{"compound": "Cu2HfSe3", "space_group": "P21/m", "method": "r²SCAN+rVV10", "electron mass (along b) [m_e]": 0.24, "electron mass (at 2° from c) [m_e]": 1.3, "electron mass (at 2° from the normal to the bc plane) [m_e]": 7.0}